Computed values

[G0W0@r2SCAN, with r2SCAN's spin-orbit correction] irarsite (AsIrS) (P2_13), light: lamp, lifetime: 1, gap: G0W0, bands: semilocal: calculated band-gap energy (E_g) in the PV cell = 2.19 eV